First-principles data

Compound & Space group & System & Theory & Result \\
\hline
SrAgGe & Imm2 & - & r²SCAN & real permittivity ε′ at 633 nm 17; imaginary part of the relative permittivity at 633 nm 17 \\
Ge$_3$As$_2$Se$_6$(01$\bar{1}$8) slab & R$\bar{3}$m & terminated by a half layer of Ge, with Se, Ge, Se and As beneath, from the bulk band edges & r2SCAN+rVV10 & surface electron affinity 4.27 eV \\